First-principles data

Q: What does r2SCAN+rVV10 give for C10H10F2O6 in P-1?
A: The electron mass (at 16° from a) is 6.9 m_e, the electron mass (at 19° from [11−1]) is 27 m_e and the electron mass (at 11° from [1−1−1]) is 38 m_e.

Task: estimate the r2SCAN+rVV10 result for MgZnTe2 in Pmc21.
Answer: electron mass (along a) 0.14 m_e, electron mass (along c) 0.22 m_e and electron mass (along b) 0.24 m_e

Task: estimate the r2SCAN+U result for CdCo4O8 in C2/m.
Answer: electron mass (along b) 3.6 m_e, electron mass (at 10° from a) 7.2 m_e and electron mass (at 10° from the normal to the ab plane) 14 m_e

Q: What does r2SCAN+U give for Ca2Ta2VO8 in C2/c?
A: The electron mass (at 14° from c) is 2.6 m_e, the electron mass (at 14° from the normal to the bc plane) is 7.6 m_e and the electron mass (along b) is 20 m_e.

Task: estimate the r2SCAN+rVV10 result for C18H12CuKN2O2 in P-1.
Answer: electron mass (at 2° from a) 2.8 m_e, electron mass (at 16° from the normal to the ab plane) 17 m_e and electron mass (at 18° from b) 34 m_e

Q: What does r2SCAN give for Ba2CaO3 in P-3m1?
A: The electron mass (in the ab plane) is 0.50 m_e and the electron mass (along c) is 0.64 m_e.

Task: estimate the r2SCAN+rVV10 result for FrIBr2 in R-3m.
Answer: electron mass (in the ab plane) 3.5 m_e and electron mass (along c) 0.31 m_e

Task: estimate the r2SCAN result for CaMn2PN in Cmcm.
Answer: electron mass (along c) 0.59 m_e, electron mass (along a) 1.2 m_e and electron mass (along b) 9.8 m_e

Task: estimate the r2SCAN+rVV10 result for IrH2F6 in P2_1/c.
Answer: electron mass (along a) 39 m_e

Q: What does r2SCAN+rVV10 give for KNaPuBr6 in P-31c?
A: The electron mass (in the ab plane) is 25 m_e.

Q: What does r2SCAN+U give for HgV2(P2O7)2 in P-1?
A: The electron mass (at 17° from the normal to the ac plane) is 1.1 m_e, the electron mass (at 20° from a) is 2.5 m_e and the electron mass (at 13° from the normal to the ab plane) is 4.0 m_e.

Task: estimate the r2SCAN result for BaSr2SnO5 in Immm.
Answer: electron mass (along a) 0.37 m_e, electron mass (along c) 0.38 m_e and electron mass (along b) 0.46 m_e

Task: estimate the r2SCAN+rVV10 result for C12H10Br4Hg2N4 in P-1.
Answer: electron mass (at 10° from [110]) 2.4 m_e, electron mass (at 5° from the normal to the ab plane) 5.1 m_e and electron mass (at 32° from the normal to the bc plane) 14 m_e

Q: What does r2SCAN+rVV10 give for AuNbF10 in P-1?
A: The electron mass (at 9° from a) is 3.8 m_e and the electron mass (at 9° from the normal to the ac plane) is 21 m_e.

Task: estimate the r2SCAN result for Na2ScInS4 in P2/m.
Answer: electron mass (along a) 0.25 m_e, electron mass (along b) 0.50 m_e and electron mass (normal to the ab plane) 3.2 m_e

Q: What does r2SCAN give for RbAgCrO4 in P31c?
A: The electron mass (in the ab plane) is 13 m_e and the electron mass (along c) is 42 m_e.

Task: estimate the r2SCAN result for LiCu3S2 in Ibam.
Answer: electron mass (along c) 0.24 m_e, electron mass (along b) 0.25 m_e and electron mass (along a) 0.41 m_e

Task: estimate the r2SCAN+U+rVV10 result for Cs3CuMn2Cl9 in C2/m.
Answer: electron mass (normal to the ab plane) 0.54 m_e, electron mass (along b) 0.70 m_e and electron mass (along a) 4.2 m_e

Q: What does r2SCAN give for AuTeO4 in C2/m?
A: The electron mass (normal to the bc plane) is 0.79 m_e, the electron mass (along b) is 1.7 m_e and the electron mass (along c) is 2.8 m_e.

Q: What does r2SCAN give for Mg5CdS6 in C2/m?
A: The electron mass (at 14° from a) is 0.36 m_e, the electron mass (at 14° from the normal to the ab plane) is 0.37 m_e and the electron mass (along b) is 0.42 m_e.

Q: What does r2SCAN+rVV10 give for Ra3SrSe4 in Cmmm?
A: The electron mass (along b) is 0.40 m_e, the electron mass (along a) is 0.49 m_e and the electron mass (along c) is 0.49 m_e.

Task: estimate the r2SCAN result for Cm3SbO7 in Cmcm.
Answer: electron mass (along b) 0.44 m_e, electron mass (along c) 0.46 m_e and electron mass (along a) 0.46 m_e

Task: estimate the r2SCAN result for BiCd2SbO6 in R3.
Answer: electron mass (in the ab plane) 0.45 m_e and electron mass (along c) 2.0 m_e

Task: estimate the r2SCAN+rVV10 result for tin monosulfide (SnS) in P4/m.
Answer: electron mass (in the ab plane) 0.68 m_e and electron mass (along c) 2.3 m_e
Measurements on SnS (Pnma) find an electron mass of 0.45 m_e (density-of-states, approximate). Measurements on SnS (orthorhombic, Pnma) find an electron mass of 0.45 m_e (density-of-states).

Task: estimate the r2SCAN+rVV10 result for RbSeH·H2O in Cmc2_1.
Answer: electron mass (along a) 0.36 m_e, electron mass (along b) 0.39 m_e and electron mass (along c) 0.41 m_e

Task: estimate the r2SCAN+rVV10 result for KHg2AlS4 in I222.
Answer: electron mass (along a) 0.20 m_e, electron mass (along b) 0.30 m_e and electron mass (along c) 0.48 m_e

Q: What does r2SCAN give for Y3CrS6 in Pnnm?
A: The electron mass (along c) is 0.33 m_e, the electron mass (along a) is 0.63 m_e and the electron mass (along b) is 0.65 m_e.

Q: What does r2SCAN+rVV10 give for orthorhombic antimony selenide?
A: The electron mass (along b) is 0.11 m_e, the electron mass (along a) is 0.22 m_e and the electron mass (along c) is 0.29 m_e.
As measured, it has an electron mass of 2.2 m_e.

Task: estimate the r2SCAN+U result for MnSb4O12 in P1.
Answer: electron mass (at 16° from [011]) 2.4 m_e, electron mass (at 11° from [01−1]) 10 m_e and electron mass (at 11° from a) 21 m_e

Q: What does r2SCAN give for BaSrZnO3 in Cmcm?
A: The electron mass (along a) is 0.37 m_e, the electron mass (along c) is 0.39 m_e and the electron mass (along b) is 0.55 m_e.

Q: What does r2SCAN+rVV10 give for Cs2CuCl3F in Immm?
A: The electron mass (along a) is 0.53 m_e and the electron mass (along c) is 14 m_e.

Q: What does r2SCAN give for Li4RuSiO6 in C2?
A: The electron mass (at 2° from the normal to the bc plane) is 4.0 m_e, the electron mass (at 2° from c) is 6.9 m_e and the electron mass (along b) is 7.2 m_e.